[r2SCAN] Cs2GdYO4 (P-3m1, #164), Gd-155 Mossbauer data: Gd Mössbauer isomer shift with respect to a source in SmPd3 = 0.51 mm/s, nuclear quadrupole coupling constant of gadolinium = 8.76 mm/s, gadolinium electric field gradient (Vzz) = 19.9 ×10²¹ V/m², asymmetry parameter of the electric field gradient at Gd = 0.00
[r2SCAN] Ba2GdPaO6 (Fm-3m, #225), Gd-155 Mossbauer data: Gd Mössbauer isomer shift with respect to a source in SmPd3 = 0.42 mm/s, nuclear quadrupole coupling constant of gadolinium = 0.00 mm/s
[r2SCAN] Ca2GdMoO6 (P21/c), 155Gd Mössbauer spectrum: Gd Mössbauer isomer shift with respect to a source in SmPd3 = 0.44 mm/s, nuclear quadrupole coupling constant of gadolinium = 4.15 mm/s, gadolinium electric field gradient (Vzz) = 9.43 ×10²¹ V/m², asymmetry parameter of the electric field gradient at Gd = 0.98